hybrid DFT (HSE06) run on orthorhombic VMoB3 (Amm2, #38), Amm2 order with 56% unlike pairs (remark: doubtful: it includes the strain energy of another functional's geometry) finished: relative energy E_rel (reference: C2/m ordering) = -5.490 meV/atom